Calculated properties

crystal  symmetry  theory  result
PbTi2O6  C2/m  r2SCAN  orientationally averaged clamped-ion permittivity 6.50; mean static relative permittivity ε$_s$ 31.4; average polar phonon energy 76 meV; average phonon energy ⟨ħω⟩ 45 meV
rhombohedral NaErSe$_2$  R$\bar{3}$m  r2SCAN  orientationally averaged clamped-ion permittivity 5.38
cubic Zr$_3$SnO$_4$F$_6$  Fm$\bar{3}$m  r2SCAN  orientationally averaged clamped-ion permittivity 4.22
tetragonal Ag$_3$PSe$_4$  I$\bar{4}$2m  r²SCAN+rVV10 and r²SCAN  orientationally averaged clamped-ion permittivity 8.89